Computed values

compound, symmetry, theory, remark, result
MnNi6Mg, P-6m2, DFT-r2SCAN, -, unit cell volume (8 atoms) 92.20 Å³
LiBO2, Pmc21, DFT-r2SCAN, -, unit cell volume 57.44 Å³; number of formula units Z 2
Pd4Ag5, I4/mmm, r²SCAN+D3(BJ), -, volume of the unit cell 284.1 Å³; number of atoms in the cell 18; volume per atom 15.78 Å³
CdNi5, Cmmm, rVV10, -, conventional cell volume 149.8 Å³; number of atoms in the cell 12
Nb6CN2, P312, BEEF-vdW, -, unit cell volume 123.5 Å³; number of atoms in the cell 9; volume per atom 13.73 Å³
C15 Laves phase TaV2, -, PET-OMat-S (machine-learned potential), -, cell volume 363.2 Å³; number of atoms in the cell 24
ordered Ba0.875Ca0.125Ta4O11, P312, DFT-r2SCAN, -, unit-cell volume 1713 Å³; number of atoms in the cell 128
Hg2SiO4, P42/n, DFT-HSE06, -, volume of the unit cell (Z = 2) 299.3 Å³
zinc-blende GaSb, F-43m, DFT-PBE, -, volume of the unit cell 239.9 Å³; number of formula units Z 4
Zr3V3C5N, P4/mmm, MACE-MPA-0 (machine-learned potential), -, unit-cell volume (Z = 1) 133.7 Å³; volume per atom 11.14 Å³
K2TeSe2, Immm, r²SCAN+rVV10, -, unit cell volume (Z = 2) 304.3 Å³
LiCo7O8, R-3m, DFT-PBE, -, "unit cell volume (hexagonal axes, Z = 3) 441.6 Å³"
WAg, Cmme, SevenNet-0 (machine-learned potential), doubtful: it relaxed to a cell whose proportions differ from the given one's by over 8%, unit-cell volume (8 atoms) 133.4 Å³
Ge2SbScTe5, P3m1, rVV10, -, cell volume (Z = 1) 271.2 Å³; volume per atom 30.13 Å³
TbNbO4, C2/m, DFT-r2SCAN, -, cell volume V 370.3 Å³; number of formula units Z 4
FrRuF6, R-3, DFT-HSE06, -, cell volume V (hexagonal axes) 488.4 Å³; number of atoms in the cell 24; volume per atom 20.35 Å³